{"formula": "AgNiTe2", "sg": "No. 166", "xc": "r²SCAN", "distance to the convex hull [meV atom⁻¹]": 88, "cohesive energy [eV per atom]": 3.10, "electronic density of states at the Fermi level N(EF) [per eV per atom]": 0.51, "Sommerfeld constant without mass enhancement [mJ/(mol K²)]": 4.84, "theoretical density [g/cm^3]": 8.03, "formation energy E_f calculated with spin–orbit coupling (SOC) [eV per atom]": -0.085}
{"formula": "NbVSn4", "sg": "No. 140", "xc": "r²SCAN", "distance to the convex hull [meV atom⁻¹]": 90, "cohesive energy [eV per atom]": 4.03, "electronic density of states at the Fermi level N(EF) [per eV per atom]": 0.40, "Sommerfeld constant without mass enhancement [mJ/(mol K²)]": 5.64, "theoretical density [g/cm^3]": 7.80, "formation energy E_f calculated with spin–orbit coupling (SOC) [eV per atom]": -0.008}
{"formula": "La2PdPt4Sb3", "sg": "P-4m2", "xc": "r²SCAN", "distance to the convex hull [meV atom⁻¹]": 40, "cohesive energy [eV per atom]": 5.17, "electronic density of states at the Fermi level N(EF) [per eV per atom]": 0.45, "Sommerfeld constant without mass enhancement [mJ/(mol K²)]": 10.7, "theoretical density [g/cm^3]": 11.52, "formation energy E_f calculated with spin–orbit coupling (SOC) [eV per atom]": -0.913}
{"formula": "Li2BaP4", "sg": "No. 70", "xc": "r²SCAN", "distance to the convex hull [meV atom⁻¹]": 2, "cohesive energy [eV per atom]": 3.47, "electronic density of states at the Fermi level N(EF) [per eV per atom]": 0.015, "Sommerfeld constant without mass enhancement [mJ/(mol K²)]": 0.28, "theoretical density [g/cm^3]": 3.18}
{"formula": "NiRh4Zn", "sg": "No. 12", "xc": "r²SCAN", "distance to the convex hull [meV atom⁻¹]": 72, "cohesive energy [eV per atom]": 4.72, "electronic density of states at the Fermi level N(EF) [per eV per atom]": 1.29, "Sommerfeld constant without mass enhancement [mJ/(mol K²)]": 18.24, "theoretical density [g/cm^3]": 11.22}
{"formula": "Pt3Te2", "sg": "No. 155", "xc": "r²SCAN", "distance to the convex hull [meV atom⁻¹]": 42, "cohesive energy [eV per atom]": 4.58, "electronic density of states at the Fermi level N(EF) [per eV per atom]": 0.31, "Sommerfeld constant without mass enhancement [mJ/(mol K²)]": 3.70, "theoretical density [g/cm^3]": 13.12, "formation energy E_f calculated with spin–orbit coupling (SOC) [eV per atom]": -0.206}
{"formula": "Mg2Ni21P6", "sg": "Fm-3m", "xc": "r²SCAN", "distance to the convex hull [meV atom⁻¹]": 14, "cohesive energy [eV per atom]": 4.61, "electronic density of states at the Fermi level N(EF) [per eV per atom]": 0.44, "Sommerfeld constant without mass enhancement [mJ/(mol K²)]": 29.9, "theoretical density [g/cm^3]": 7.42}
{"formula": "Zr6Fe7", "sg": "No. 166", "xc": "r²SCAN", "distance to the convex hull [meV atom⁻¹]": 63, "cohesive energy [eV per atom]": 5.24, "electronic density of states at the Fermi level N(EF) [per eV per atom]": 0.63, "Sommerfeld constant without mass enhancement [mJ/(mol K²)]": 19.5, "theoretical density [g/cm^3]": 7.31}